Simulation summary

## PbZrO3(011) covered by ScAlN2(100) [wurtzite (11-20)]
r2SCAN+rVV10 with HSE06 band edges results
valence band offset of ScAlN2 with respect to PbZrO3: 0.24 eV
conduction band offset of ScAlN2 with respect to PbZrO3: 0.92 eV

## marcasite-type FeSe2 (Pnnm), S on Se's site
r2SCAN with HSE06 band edges results
emission bandwidth at 300 K for electron capture by a center of charge +1: 0.23 eV

## Ir4Co5, (110) film, about 11 Å thick ({100} on the underlying cubic axes), with Ni for the outermost Co
PBEsol+DMFT results
largest persistent d-electron local moment in the paramagnet: 0.639 Bohr magnetons
maximum short-time (τ = 0) d-shell moment: 1.560 Bohr magnetons
m*/m_band: 1.597

## Sn2CN2O (Pccn), Ge dopant on a N site, substitution level 1/16
DFT-HSE06 results
remark: doubtful
computed max. energy gap near EF: 0.670 eV